{"compound": "Mg3HfTi2Cu6", "space_group": "Cmmm", "method": "DFT-HSE06", "remark": "another spin order may be lower", "magnetic moment [μB per formula unit]": 2.11}